{"compound": "AgCuSnSe4", "space_group": "Imma", "method": "r²SCAN", "formation enthalpy [eV/atom]": -0.20}
{"compound": "Hf3ScCo2", "space_group": "Fmm2", "method": "optB88-vdW", "mean density of states in a window of roughly ±0.4 eV centred on EF [states/eV per atom]": 1.074}
{"compound": "Mn(OH)Br", "space_group": "P63mc", "method": "r2SCAN+U+rVV10", "net magnetic moment μ [Bohr magnetons per atom]": 0.00}
{"compound": "Ba2SrGa2Si2", "space_group": "Immm", "method": "r²SCAN", "density of states at the Fermi level [per eV per atom]": 0.29}
{"compound": "YCu2Bi2Te2O4", "space_group": "I4/mmm", "method": "r2SCAN+rVV10", "mean density of states in a window of roughly ±0.4 eV centred on EF [states/eV per atom]": 0.160}
{"compound": "scheelite ErVO4", "method": "r²SCAN", "εs": 15.5}
{"compound": "Hf5Si3", "space_group": "P63/mcm", "method": "r²SCAN", "Tc (μ* = 0.10) [K]": 0.00, "Tc (μ* = 0.16) [K]": 0.00}
{"compound": "SrGa3CmO7", "space_group": "Cmm2", "method": "r²SCAN", "shortest Ga–O bond length [Å]": 1.79, "shortest Cm–O bond length [Å]": 2.36, "shortest Sr–O bond length [Å]": 2.54}
{"compound": "SrAu2GeS4", "space_group": "I222", "method": "r2SCAN+rVV10", "V/N [Å³ per atom]": 23.6}
{"compound": "Cd2P2O7", "space_group": "C2/m", "method": "mTASK", "calculated Eg (direct) [eV]": 6.000}
{"compound": "La3RhC4", "space_group": "C2/m", "method": "r²SCAN", "ħω_p [eV]": 2.11, "root mean square (RMS) electron velocity on the Fermi surface [×10⁵ m/s]": 3.76, "λ × ρ0 [×10⁻¹⁶ Ω m²]": 44.2, "lowest free-carrier plasma energy [eV]": 1.79, "ωp,max [eV]": 2.59, "ρ0λ along the best axis [×10⁻¹⁶ Ω m²]": 30.2}
{"compound": "Pd2MnSn", "space_group": "Fm-3m", "method": "PET-OMATPES (a learned potential that was trained on r2SCAN), at its own relaxed structure and not DFT's", "formation enthalpy [eV/atom]": -0.57}